compound	symmetry	method	remark	result
monoclinic Cs2 Ge3 S8 Zn1	P2₁/c, #14	rVV10	it relaxed far from the starting structure	cell volume V (56 atoms) 1536 Å³
SnC2O4	C2/c	r²SCAN+rVV10	-	volume of the unit cell (28 atoms) 373.1 Å³; volume per atom 13.32 Å³
BiIn$_7$K$_2$	P-4m2	r²SCAN+rVV10	-	conventional cell volume 308.2 Å³; number of atoms in the cell 10
BaSrZrSnO6	F-43m	MACE-MPA-0 (machine-learned potential)	-	unit-cell volume (40 atoms) 585.4 Å³; volume per atom 14.64 Å³
Sc$_4$Sb$_2$GeP	P-3m1	HSE	-	unit cell volume 179.9 Å³; number of formula units Z 1
LuK$_3$Sb$_2$O$_6$	P-3m1	r²SCAN	-	volume of the conventional unit cell 219.7 Å³; number of formula units Z 1
cubic SrVO3	Pm-3m	r²SCAN+U	-	unit-cell volume 56.80 Å³; number of atoms in the cell 5; volume per atom 11.36 Å³
ordered InP$_{0.25}$As$_{0.5}$Sb$_{0.25}$	P-4m2	r²SCAN	-	cell volume 234.6 Å³; number of atoms in the cell 8
ordered Ge$_{0.125}$Si$_{0.875}$	P-4m2	r²SCAN+rVV10	-	conventional cell volume 162.4 Å³; number of atoms in the cell 8
Be$_2$TeSe	P-4m2	HSE	-	cell volume V 78.48 Å³; number of formula units Z 1; volume per atom 19.62 Å³
TaTiO$_4$	P-1	r²SCAN+U	-	cell volume 157.8 Å³; number of atoms in the cell 12; volume per atom 13.15 Å³
wurtzite HgTe	P63mc	PET-OMAD-S (machine-learned potential)	-	unit cell volume (Z = 2) 138.5 Å³
Au2Cu3NiGa2	Amm2	HSE12+SOC	-	cell volume V (16 atoms) 222.1 Å³
orthorhombic Fe2 Ir1 Pt1	Cmmm, #65	r²SCAN	-	unit cell volume 108.9 Å³; number of formula units Z 2
BiNb	I4$_1$md	SevenNet-0 (machine-learned potential)	-	unit cell volume 193.2 Å³; number of formula units Z 4
Ca3Si2O7	P21/c	r²SCAN	-	cell volume 642.2 Å³; number of atoms in the cell 48; volume per atom 13.38 Å³
In$_2$MgSiO$_6$	I4/m	HSE	-	cell volume V 199.8 Å³; number of atoms in the cell 20
Ti6CrCo5	Cmmm	GGA-PBEsol	-	cell volume (24 atoms) 305.1 Å³; volume per atom 12.71 Å³
SnCo	Pm-3m	GGA-PBEsol	-	volume of the conventional unit cell 29.90 Å³; number of atoms in the cell 2; volume per atom 14.95 Å³
Ni$_4$RbO$_8$	P2$_1$/m	r²SCAN+rVV10	-	unit-cell volume 296.7 Å³; number of atoms in the cell 26
marcasite iron(II) disulfide	-	PET-MAD-S 1.6 (machine-learned potential)	-	conventional cell volume 80.79 Å³; number of atoms in the cell 6
Y2CdGa3Ge	P21/m	r²SCAN	-	volume of the unit cell 293.0 Å³; number of atoms in the cell 14; volume per atom 20.93 Å³
InTi2S4I	P4/mmm	GGA-PBEsol	-	unit cell volume 207.5 Å³; number of formula units Z 1
Pt$_3$PdGe$_2$	Pmc2$_1$	r²SCAN+rVV10	-	unit cell volume (Z = 2) 184.2 Å³; volume per atom 15.35 Å³